DFT results

Crystal & Space group & System & Functional & Remark & Result \\
\hline
CsPtGa & Cmme & - & r2SCAN+rVV10 & - & theoretical band gap with spin-orbit coupling 0.00 eV \\
CoPt5 & Amm2 & - & r2SCAN & - & states at Fermi level with spin-orbit coupling 0.88 per eV per atom; cohesive energy with spin-orbit coupling 5.07 eV/atom \\
Ru2Zn3Sn2 & Pnma & - & r2SCAN & metallic, and in good metals electrons carry most of the heat & bulk over shear modulus 1.93; longitudinal sound speed 4.95 km/s; transverse sound speed 2.74 km/s; mean sound speed 3.05 km/s; Debye temperature 356 K; minimum lattice thermal conductivity 0.89 W/(m K) \\
Ca$_{2}$Al$_{2}$Se$_{5}$ & P$\bar{3}$m1 & - & HSE06 & - & theoretical least direct gap 1.69 eV; theoretical band gap with spin-orbit coupling 1.55 eV; theoretical least direct gap with spin-orbit coupling 1.55 eV \\
ordered Ba$_{0.5}$Ca$_{0.5}$AgP & P$\bar{3}$m1 & - & r2SCAN & - & rms displacement at 298 K (Ba, c) 0.097 Å; rms displacement at 298 K (Ba, perpendicular to c) 0.098 Å; rms displacement at 298 K (Ca, c) 0.098 Å; rms displacement at 298 K (Ca, perpendicular to c) 0.110 Å; rms displacement at 298 K (Ag, c) 0.124 Å; rms displacement at 298 K (Ag, perpendicular to c) 0.100 Å \\
VAu2 & Immm & at 600 K & r2SCAN & - & frequency below which heat is carried (50%) 48 cm-1; frequency below which heat is carried (90%) 83 cm-1 \\
ZrRuGa & P-62m & - & r2SCAN & - & field gradient Vzz (Zr) 2.96 ×10²¹ V/m²; field gradient's asymmetry (Zr) 0.59; quadrupole coupling size (Zr) 12.6 MHz; highest NQR line (Zr) 3.56 MHz; field gradient Vzz (Ru) 8.05 ×10²¹ V/m²; field gradient's asymmetry (Ru) 0.00 \\
UVB$_{2}$O$_{6}$ & R$\bar{3}$ & temperature: 300, grain: 50 & Boltzmann equation in PET-OMat, on a structure that the potential relaxed and DFT didn't & - & share of the lattice thermal conductivity that is tunnelling between modes at 300 K by the Boltzmann equation in a learned potential 2.99 %; share of the heat-carrying phonons' scattering that is by four-phonon collisions at 300 K by the Boltzmann equation in a learned potential 6.8 %; free path beyond which half of the heat is carried at 300 K by the Boltzmann equation in a learned potential 79.8 nm; lattice thermal conductivity along a at 300 K by the Boltzmann equation in a learned potential 8.91 W/(m K); lattice thermal conductivity along b at 300 K by the Boltzmann equation in a learned potential 8.91 W/(m K); lattice thermal conductivity along c at 300 K by the Boltzmann equation in a learned potential 8.59 W/(m K) \\
YPd$_{6}$Sn & P4/mmm & - & r2SCAN & - & field gradient Vzz (Y) 0.73 ×10²¹ V/m²; field gradient's asymmetry (Y) 0.00; field gradient Vzz (Sn) -2.16 ×10²¹ V/m²; field gradient's asymmetry (Sn) 0.00 \\
MoRh2Al8 & Immm & - & r2SCAN & - & field gradient Vzz (Mo) -2.25 ×10²¹ V/m²; field gradient's asymmetry (Mo) 0.68; quadrupole coupling size (Mo) 1.20 MHz; highest NQR line (Mo) 0.333 MHz; field gradient Vzz (Rh) -6.34 ×10²¹ V/m²; field gradient's asymmetry (Rh) 0.93 \\
YAu$_{2}$Zn$_{3}$ & P6/mmm & - & r2SCAN & - & nearest neighbours (Zn–Zn) 2.64 Å; nearest neighbours (Au–Zn) 2.69 Å; nearest neighbours (Y–Au) 3.05 Å \\
BaCu & P6$_{3}$/mmc & - & r2SCAN+rVV10 & - & resistivity times mean free path along worst axis 37.1 ×10⁻¹⁶ Ω m² \\
Co3Ru & P-6m2 & (10-11) surface, ending in Co over Co and Co & r2SCAN & - & work function 4.76 eV \\
MgZn3O4 & Cm & F on O's site, site 2a at 0.56 0 0.22, in the growth that favours it most & r2SCAN with HSE06 band edges & - & formation energy with Fermi level at valence band top (charge +1) -1.76 eV; formation energy with Fermi level at valence band top (charge 0) 1.26 eV \\
delafossite CuRhO$_{2}$ & - & Rh self-interstitial ($\mathrm{Rh_{i}}$) & HSE06 & - & transition level above valence band (+2/+1) 0.19 eV; transition level below conduction band (+2/+1) 2.07 eV; transition level above valence band (+1/0) 0.97 eV; transition level below conduction band (+1/0) 1.29 eV \\
InAl$_{2}$As$_{3}$ & Cc & (010)-oriented surface, terminated by InAlAs$_{2}$ over As & r2SCAN+rVV10 & - & surface energy 0.85 J/m² \\
Ba$_{2}$NiBr$_{6}$ & P2$_{1}$/c & - & r2SCAN+U+rVV10 & - & nearest neighbours (Ni–Br) 2.54 Å; nearest neighbours (Ba–Br) 3.23 Å \\
AuSnSbTe$_{3}$ & P2$_{1}$/m & - & HSE06 & - & theoretical band gap 0.59 eV \\
C$_{26}$H$_{32}$F$_{2}$S$_{2}$ & P$\bar{1}$ & - & r2SCAN+rVV10 shifted to the HSE06 gap & - & theoretical onset above band gap 0.00 eV; onset of direct absorption at 10 per μm 2.99 eV; direct absorption at 589 nm 0.00 per μm; efficiency of an ideal solar cell 0.5 μm thick by direct absorption 3.8 % \\
Ta4VGe3 & I4/mcm & - & r2SCAN & - & elastic constant (C11) 376 GPa; elastic constant (C12) 141 GPa; elastic constant (C13) 105 GPa; elastic constant (C33) 368 GPa; elastic constant (C44) 90.5 GPa; elastic constant (C66) 124 GPa \\
a-(Al$_{2}$O$_{3}$)$_{0.271}$(ZrO$_{2}$)$_{0.542}$(Ga$_{2}$O$_{3}$)$_{0.118}$(TiO$_{2}$)$_{0.069}$ & - & - & r2SCAN+rVV10 & a learned potential made the glass & harmonic heat capacity (500 K) 0.671 J/(g K); harmonic heat capacity (600 K) 0.699 J/(g K) \\
Zr$_{3}$Ni$_{5}$ & Cmcm & - & r2SCAN & - & permittivity at 633 nm (ε1) -2.7; permittivity at 633 nm (ε2) 27 \\
AgZn$_{2}$AlO$_{4}$ & I$\bar{4}$2m & - & SevenNet-0 (machine-learned potential) & - & lowest optical phonon at the zone centre (negative if imaginary) 67.79 cm⁻¹ \\
AgGaTeSe & Cc & - & r2SCAN + SOC & The undoped crystal's own electrons and holes change the coefficient by 10 μV/K or more up to 10¹⁸ per cm³ at 900 K, and the second set's often at heavier doping and lower temperature too. Those values hang on the gap, and on giving electrons and holes the same relaxation time. r2SCAN usually makes a gap too narrow. HSE06 gives these bands a gap of 1.20 eV & undoped conductivity over relaxation time (best conducting, 600 K) 0.0028 ×10¹⁸ per Ω m s; undoped conductivity over relaxation time (best conducting, 900 K) 0.055 ×10¹⁸ per Ω m s; undoped conductivity over relaxation time (second, 600 K) 0.0023 ×10¹⁸ per Ω m s; undoped conductivity over relaxation time (second, 900 K) 0.048 ×10¹⁸ per Ω m s; undoped conductivity over relaxation time (third, 600 K) 0.0023 ×10¹⁸ per Ω m s; undoped conductivity over relaxation time (third, 900 K) 0.047 ×10¹⁸ per Ω m s \\